rhombohedral Al₃ScGe₃ [R3̄] was studied in r²SCAN, where its distance to the convex hull equals 0.0 meV/atom, its crystal binding energy relative to isolated atoms equals 4.06 eV/atom, its DOS at the Fermi level equals 0.16 per eV per atom, its unenhanced Sommerfeld coefficient γ equals 2.59 mJ/(mol K²) and its density equals 3.99 g/cm³.
tetragonal AlNi₄Sc₅ [P4/mmm] was studied in r²SCAN, where its distance to the convex hull equals 22 meV/atom, its crystal binding energy relative to isolated atoms equals 4.70 eV/atom, its DOS at the Fermi level equals 0.63 per eV per atom, its unenhanced Sommerfeld coefficient γ equals 14.8 mJ/(mol K²) and its density equals 4.94 g/cm³.
Sr4Ir [Fdd2] was studied in r²SCAN, where its distance to the convex hull equals 32 meV/atom, its crystal binding energy relative to isolated atoms equals 3.02 eV/atom, its DOS at the Fermi level equals 0.64 per eV per atom, its unenhanced Sommerfeld coefficient γ equals 7.60 mJ/(mol K²), its density equals 4.04 g/cm³ and its ΔEf with SOC equals -0.132 eV/atom.
Within r²SCAN, monoclinic CoCaP [C2/m] is found to have a distance to the convex hull of 144 meV/atom, a crystal binding energy relative to isolated atoms of 4.17 eV/atom, a DOS at the Fermi level of 0.43 per eV per atom, an unenhanced Sommerfeld coefficient γ of 3.00 mJ/(mol K²) and a density of 3.93 g/cm³.